Calculated properties

Hf2MnN (Cmcm) by r2SCAN => unit-cell volume (16 atoms) 245.6 Å³
cubic Sc3MnCo4 (Im-3m, #229) by r2SCAN => unit-cell volume 228.3 Å³, number of atoms in the cell 16
rhombohedral Hg3ZnSe2Te2 (R3m, #160) by HSE12 => unit cell volume (hexagonal axes, 24 atoms) 734.5 Å³
rhombohedral La2YCu2Al7 (R-3m, #166) by r2SCAN => unit cell volume (hexagonal axes) 699.5 Å³, number of atoms in the cell 36, volume per atom 19.43 Å³
orthorhombic Pd2Al (Pnma, #62) by vdW-DF2 => volume of the unit cell 193.1 Å³, number of formula units Z 4
hexagonal vanadium diboride by LDA => unit cell volume (3 atoms) 22.45 Å³, volume per atom 7.484 Å³
Ca4Sn6AlZn (P1) by HISS => cell volume V (12 atoms) 319.7 Å³
cubic Cs2KRhH6 (Fm-3m, #225) by r2SCAN => volume of the conventional unit cell (Z = 4) 692.4 Å³
germanium-III by LDA => conventional cell volume (12 atoms) 237.8 Å³
ScNbSn (P63/mmc) by r2SCAN => cell volume (Z = 2) 120.5 Å³
NaAlSe2 (I4/mcm) by PBEsol => volume of the unit cell 358.6 Å³, number of atoms in the cell 16
Sn2Si6C5Ge3 (P3m1) by rev-vdW-DF2 => unit cell volume (16 atoms) 246.8 Å³
GaAlCO (P3m1) by revPBE => cell volume V (4 atoms) 50.34 Å³
rhombohedral BaPbOS (R3m, #160) by RPBE => unit cell volume (hexagonal axes) 312.3 Å³, number of atoms in the cell 12
trigonal MgCdSe2 (P3m1, #156) by HSEsol => unit cell volume 107.7 Å³, number of formula units Z 1
GaAlN2 (P3m1) by CHGNet 0.3.0 (machine-learned potential) => unit-cell volume 89.21 Å³, number of atoms in the cell 8
hexagonal ZrAuZn4 (P6/mmm, #191) by r2SCAN => cell volume V (6 atoms) 95.82 Å³
rhombohedral YScO2 (R-3m, #166) by r2SCAN => cell volume (hexagonal axes, 12 atoms) 186.6 Å³
monoclinic BaSr3Pt4Te4 (C2/m, #12) by r2SCAN+D3(BJ)-ATM => volume of the unit cell 643.4 Å³, number of formula units Z 2
orthorhombic RbKBe2O3 (Pnma, #62) by r2SCAN+rVV10 => conventional cell volume (28 atoms) 415.8 Å³
monoclinic La8IrCu2 (C2/m, #12) by r2SCAN => conventional cell volume (22 atoms) 710.2 Å³
Tl3TmSe3 (P21/m) by r2SCAN+rVV10 => volume of the unit cell 428.1 Å³, number of formula units Z 2
monoclinic CuCdAlTe3 (Cm, #8) by vdW-DF-cx => cell volume V 360.1 Å³, number of formula units Z 2
monoclinic Hf2PtNiSi2 (P2_1/m, #11) by MACE-MPA-0 (machine-learned potential) => unit cell volume (Z = 2) 186.7 Å³
trigonal PbCdSnTe3 (P3m1, #156) by r2SCAN => unit cell volume 190.3 Å³, number of atoms in the cell 6, volume per atom 31.71 Å³
Ta3Ru4Cu (Pmmm) by r2SCAN+SOC => unit cell volume 120.1 Å³, number of atoms in the cell 8
orthorhombic magnesium sesquicarbide (Mg2C3) (Pnnm, #58) by r2SCAN => unit-cell volume 125.3 Å³, number of atoms in the cell 10, volume per atom 12.53 Å³
HgMg3Se4 (P-43m) by LAK => unit-cell volume 221.3 Å³, number of formula units Z 1, volume per atom 27.66 Å³
orthorhombic tungsten difluoride dioxide (WO2F2) (Pmc2_1, #26) by r2SCAN+rVV10 => cell volume (10 atoms) 191.9 Å³
wurtzite-derived cadmium germanium nitride by r2SCAN => unit-cell volume (16 atoms) 210.4 Å³
tetragonal Ce2InO2 (I4/mmm, #139) by HSE06 => unit cell volume (10 atoms) 229.1 Å³, volume per atom 22.91 Å³
rhombohedral Ca2ZrO3 (R-3, #148) by r2SCAN => volume of the unit cell (hexagonal axes) 1475 Å³, number of formula units Z 18